amorphous 43.9Ta2O5·56.1SiO2
functional: r²SCAN+rVV10
remark: a learned potential made the glass
ρ: 5.426 g/cm³
elastic modulus: 77.921 GPa
average cation coordination number: 4.870
average nearest-neighbor bond length: 1.834 Å
per-atom formation energy: -2.990 eV atom⁻¹

Sb2Se5Sn2 (P-3m1, #164)
functional: r²SCAN+rVV10
mass density: 5.98 g/cm³
E_hull (compound itself excluded from the hull): 30 meV per atom
cohesion energy: 3.24 eV atom⁻¹

CsSbSe2 (P2_1/c, #14)
functional: r2SCAN
mass density: 4.64 g/cm³
E_hull (compound itself excluded from the hull): -18 meV per atom
cohesion energy: 2.92 eV atom⁻¹
experiment: density 4.92 g/cm³ (direct density measurement)

IrLa2Rh4Sb3 (P-4m2, #115)
functional: r2SCAN
mass density: 9.84 g/cm³

B3CaTe (I4/mmm, #139)
functional: r²SCAN+rVV10
mass density: 3.90 g/cm³
cohesion energy: 5.38 eV atom⁻¹
total DOS at the Fermi energy: 0.057 per eV per atom

amorphous 74.4SiO2·16.3Al2O3·9.3SrO
functional: a learned potential
ρ: 2.524 g/cm³
atomic number density ρ_0: 69.246 atoms/nm³
average cation coordination number: 4.287

Mg2O6TiZr (R3, #146), 1 + 1 superlattice
functional: r2SCAN
mass density: 4.356 g/cm³
mean nearest-neighbour (NN) spacing: 1.970 Å
a: 5.175 Å
unit cell dimension c: 13.99 Å
avg. distance from Ti to its 3 NNs: 1.893 Å
avg. distance from Zr to its 3 NNs: 2.009 Å

C4HfSi2Zr (P3m1, #156)
functional: r2SCAN
mass density: 5.873 g/cm³
mean nearest-neighbour (NN) spacing: 1.977 Å
a: 3.327 Å
unit cell dimension c: 11.03 Å
average nearest-neighbor distance at the 4-coordinate Zr site: 2.136 Å

AlMg2 (C2/c, #15)
functional: r2SCAN
mass density: 2.095 g/cm³
mean nearest-neighbour (NN) spacing: 2.995 Å
a: 9.061 Å
lattice parameter b: 5.271 Å
unit cell dimension c: 5.907 Å
lattice parameter β (conventional cell): 121.8 °

Zn2SiTe4 (I-4)
functional: r2SCAN
mass density: 5.34 g/cm³
E_hull (compound itself excluded from the hull): 23 meV per atom
cohesion energy: 2.73 eV atom⁻¹

amorphous 88HfO2·12TeO2
functional: r²SCAN+rVV10
remark: a learned potential made the glass
ρ: 8.74 g/cm³

CoMgO3Pd (Cm, #8)
functional: r²SCAN+U
mass density: 6.39 g/cm³
E_hull (compound itself excluded from the hull): 136 meV per atom

amorphous 77.9TiO2·16.3Ta2O5·5.8PbO
functional: r²SCAN+rVV10
remark: a learned potential made the glass
ρ: 5.51 g/cm³

Mg7O24Si8 (C2/m, #12)
functional: r2SCAN
mass density: 2.86 g/cm³
E_hull (compound itself excluded from the hull): 50 meV per atom
cohesion energy: 5.95 eV atom⁻¹

HfInPt (F-43m, #216)
functional: r2SCAN
mass density: 12.55 g/cm³
E_hull (compound itself excluded from the hull): 55 meV per atom
cohesion energy: 5.65 eV atom⁻¹
total DOS at the Fermi energy: 1.67 per eV per atom

CGeRu2Y (Cmcm, #63)
functional: PBEsol
mass density: 8.18 g/cm³
E_hull (compound itself excluded from the hull): -1 meV per atom
total DOS at the Fermi energy: 0.49 per eV per atom

HgV8 (I4/mmm, #139)
functional: r2SCAN
mass density: 7.974 g/cm³
mean nearest-neighbour (NN) spacing: 2.533 Å
a: 9.018 Å
unit cell dimension c: 3.114 Å
average nearest-neighbor distance at the 14-coordinate Hg site: 2.884 Å

amorphous Ge37Si18Se45
functional: r²SCAN+rVV10
remark: a learned potential made the glass
ρ: 4.21 g/cm³

amorphous Si30Te70
functional: r²SCAN+rVV10
remark: a learned potential made the glass
ρ: 4.46 g/cm³

Mn2Pd (Cmmm, #65)
functional: r2SCAN
mass density: 8.09 g/cm³
E_hull (compound itself excluded from the hull): 29 meV per atom
cohesion energy: 3.85 eV atom⁻¹
total DOS at the Fermi energy: 0.33 per eV per atom

amorphous 69.9SiO2·20.8MgO·9.3La2O3
functional: a learned potential
ρ: 3.173 g/cm³
atomic number density ρ_0: 70.535 atoms/nm³
average cation coordination number: 4.634

Cu2Sc (Imma, #74)
functional: r2SCAN
mass density: 6.22 g/cm³
E_hull (compound itself excluded from the hull): 20 meV per atom
cohesion energy: 4.16 eV atom⁻¹
total DOS at the Fermi energy: 0.69 per eV per atom

GeHfO5Sr (C2/c, #15)
functional: r2SCAN
mass density: 6.22 g/cm³
E_hull (compound itself excluded from the hull): -16 meV per atom
cohesion energy: 6.30 eV atom⁻¹

amorphous In64Zn22Sn14 oxide
functional: r²SCAN+rVV10
remark: a learned potential made the glass
ρ: 6.63 g/cm³